Calculated properties

DFT-r2SCAN predicts that YScPtAg (space group P4mm) has an average Bader volume per Y atom of 15.7 Å3, an average Bader volume per Sc atom of 11.1 Å3, an average Bader volume per Pt atom of 28.3 Å3 and an average Bader volume per Ag atom of 27.3 Å3.
r2SCAN+U+rVV10 gives Li₂SrMnBr₆ (space group No. 146) an effective valence band density of states (300 K) of 5.5e+20 per cm³, a ΔE to next VB (same spin) of 0.00 eV and a splitting between the highest spin-up and highest spin-down valence states of 0.36 eV.
r2SCAN with HSE06 band edges gives a vacant tungsten site (Va_W) in double perovskite Ca₂MgWO₆ (remark: further charges may be stable) a (4+/3+) level's depth below the conduction band minimum of 4.17 eV, a (3+/2+) level relative to the valence band maximum of 1.17 eV, a (3+/2+) level's depth below the conduction band minimum of 3.68 eV, a (2+/0) level relative to the valence band maximum of 2.24 eV and a (2+/0) level's depth below the conduction band minimum of 2.61 eV.
r2SCAN with HSE06 band edges predicts that interstitial H in SrAl2O4 (space group P21) has a (+/−) level relative to the valence band maximum of 4.08 eV and a (+/−) level's depth below the conduction band minimum of 1.87 eV.
r2SCAN+rVV10 predicts that CsPuSnSe3 (space group P21/m) has an absolute local spin moment on Pu including SOC of 4.62 μB and a spin contribution to the total magnetic moment with SOC of 4.85 μB per formula unit.
r2SCAN+U shifted to the HSE06 gap gives Ba₄FeRh₂O₉ (space group No. 150) a long-wavelength refractive index of 2.34, an ε∞ of 5.47, an index of refraction at 589 nm of 2.28, a long-wavelength Δn of 0.551, a birefringence at a wavelength of 589 nm of 0.869 and a threshold energy for direct absorption of 1 per micrometer of 1.53 eV.
DFT-HSE06 predicts that a (0001)-oriented surface of C₁₈H₆Ca₃O₁₂ (space group No. 148) (top layer Ca, then 3 O, from the bulk band edges) has a valence band maximum below the vacuum level of 8.36 eV.
r2SCAN+U shifted to the HSE06 gap gives PdF2-type NiF₂ (space group No. 205) a threshold energy for direct absorption of 10 per micrometer of 6.51 eV, an α_direct at λ = 589 nm of 0.00 per μm and an ideal PCE at 0.5 μm absorber thickness (direct transitions only) of 0.0 %.
r2SCAN+U predicts that CoCO₃ (space group No. 63) has a ΔE_hull of 41 meV atom⁻¹ and a ρ_calc of 4.04 g/cm³. In experiments on CoCO3 (rhombohedral, R-3c), the density is 4.2 g/cm³ (298 K).
DFT-r2SCAN gives EuNb₂V₂O₁₁ (space group No. 166) an EFG Vzz (Eu) of -25.5 ×10²¹ V/m², a europium electric field gradient (EFG) asymmetry parameter of 0.07, a Eu NQCC (absolute value) of 556 MHz, a highest ν_NQR(Eu) of 167 MHz, an EFG Vzz (Nb) of -1.07 ×10²¹ V/m² and a niobium electric field gradient (EFG) asymmetry parameter of 0.06.
r2SCAN with HSE06 band edges gives a nitrogen substitutional on oxygen (N_O) in ZnO (space group No. 186) (2b site (1/3, 2/3, 0.96), under the growth conditions most favorable for the defect) (remark: further charges may be stable) a ΔEf(q = 0) with the Fermi energy at the VBM of 2.35 eV and a ΔEf(q = -1) with the Fermi energy at the VBM of 4.00 eV.
DFT-r2SCAN predicts that ordered Ba₀.₂₅Sr₀.₇₅Ag (space group No. 229) has a mean atomic volume of 30.6 Å^3/atom.